Formula; Space group; Theory; Result
LiMnNpO6; P42nm; r²SCAN; "first-neighbor distance r(Mn–O) 1.86 Å; first-neighbor distance r(Np–O) 2.00 Å; first-neighbor distance r(Li–O) 2.03 Å"
Ti6Bi2As; P-62m; r²SCAN; "first-neighbor distance r(Ti–As) 2.53 Å; first-neighbor distance r(Ti–Bi) 2.83 Å"
TlAgHfS3; P21/m; r²SCAN; "first-neighbor distance r(Ag–S) 2.48 Å; first-neighbor distance r(Hf–S) 2.51 Å; first-neighbor distance r(Tl–S) 3.20 Å"
Sc9Zr4Al11; Cmmm; r²SCAN; "shortest Al–Al bond length 2.80 Å; first-neighbor distance r(Zr–Al) 2.90 Å; first-neighbor distance r(Sc–Zr) 2.94 Å; first-neighbor distance r(Sc–Al) 2.95 Å"
ZrIrPd2; P4/mmm; r²SCAN; "shortest Pd–Pd bond length 2.79 Å; first-neighbor distance r(Zr–Ir) 2.79 Å"
Cs2VI6; R-3m; r2SCAN+U+rVV10; "first-neighbor distance r(V–I) 2.77 Å; first-neighbor distance r(Cs–I) 4.00 Å"
BaPt5Si3; Cmcm; r²SCAN; "first-neighbor distance r(Pt–Si) 2.31 Å; first-neighbor distance r(Ba–Si) 3.43 Å"
NaSn2VCl8; P2/m; r2SCAN+U+rVV10; "first-neighbor distance r(V–Cl) 2.34 Å; first-neighbor distance r(Sn–Cl) 2.68 Å; first-neighbor distance r(Na–Cl) 2.69 Å"
Y2FeAlC; P4/mmm; r²SCAN; "first-neighbor distance r(Fe–C) 1.88 Å; first-neighbor distance r(Y–C) 2.50 Å; first-neighbor distance r(Y–Al) 3.13 Å"
C7H3BrFNO3; P21; r2SCAN+rVV10; "first-neighbor distance r(C–H) 1.08 Å; first-neighbor distance r(C–O) 1.22 Å; first-neighbor distance r(O–N) 1.22 Å; first-neighbor distance r(C–F) 1.33 Å; shortest C–C bond length 1.38 Å; first-neighbor distance r(C–Br) 1.87 Å"
La2CuPtO6; P21/m; r2SCAN+U; "first-neighbor distance r(Cu–O) 1.94 Å; first-neighbor distance r(Pt–O) 2.03 Å; first-neighbor distance r(La–O) 2.36 Å"
BaGa2Ge2; P-3m1; r²SCAN; "first-neighbor distance r(Ga–Ge) 2.57 Å; first-neighbor distance r(Ba–Ge) 3.33 Å"
YMg14Fe; Amm2; r²SCAN; "first-neighbor distance r(Mg–Fe) 2.96 Å; shortest Mg–Mg bond length 2.99 Å; first-neighbor distance r(Y–Fe) 3.13 Å"
Pd4AgP; C2/c; r²SCAN; "first-neighbor distance r(Pd–P) 2.25 Å; first-neighbor distance r(Pd–Ag) 2.81 Å"
Rb2ZnGeS4; Fddd; r2SCAN+rVV10; "first-neighbor distance r(Ge–S) 2.22 Å; first-neighbor distance r(Zn–S) 2.36 Å; first-neighbor distance r(Rb–S) 3.41 Å"
Ca2PtO4; Pbam; r²SCAN; "first-neighbor distance r(Pt–O) 2.03 Å; first-neighbor distance r(Ca–O) 2.30 Å"
Ru2PdAl3; Cmmm; r²SCAN; "first-neighbor distance r(Ru–Al) 2.55 Å; first-neighbor distance r(Pd–Al) 2.59 Å"
CaYPd; I4mm; r²SCAN; "first-neighbor distance r(Y–Pd) 2.92 Å; first-neighbor distance r(Ca–Pd) 3.15 Å"
Cd2PtPuO6; C2/m; r2SCAN+U; "first-neighbor distance r(Pu–O) 1.88 Å; first-neighbor distance r(Pt–O) 1.97 Å; first-neighbor distance r(Cd–O) 2.17 Å"
MgGaAlF6; P312; r²SCAN; "first-neighbor distance r(Al–F) 1.82 Å; first-neighbor distance r(Mg–F) 1.99 Å; first-neighbor distance r(Ga–F) 2.63 Å"
OsSbS; P21/c; r²SCAN; "first-neighbor distance r(Os–S) 2.33 Å; first-neighbor distance r(Sb–S) 2.61 Å"
Zr3Ga5; Cmcm; r²SCAN; "shortest Ga–Ga bond length 2.58 Å; first-neighbor distance r(Zr–Ga) 2.70 Å"
triiron nitride (Fe3N); C2221; r²SCAN; first-neighbor distance r(Fe–N) 1.92 Å
CaSnVF6; P-31c; r2SCAN+U; "first-neighbor distance r(V–F) 2.09 Å; first-neighbor distance r(Ca–F) 2.26 Å; first-neighbor distance r(Sn–F) 2.42 Å"